## ScAlO3 (scandium aluminate) in R3c, Sn substitutional on Al, substitution level 1/8
PBEsol results
total spin moment per cell: 0.999 Bohr magnetons
largest atomic spin magnetic moment: 0.291 Bohr magnetons

## isolated Sb atom in bulk Ag subjected to +0.9 GPa at 500 °C
LDA results
remark: positive pressure is hydrostatic tension
exchange barrier: 0.530 eV
ΔV_rel(solute): 7.70 Å³
Arrhenius activation energy of the solute diffusivity: 1.53 eV
log10 solute diff. coeff. (cm2/s): -11.92

## VNbB4 in P6/mmm
r²SCAN, from the Fermi surface results
mean intraband plasma frequency: 6.52 eV

## PtFe2CaO6 in C2/c
r²SCAN results
formation energy per atom: -1.71 eV per atom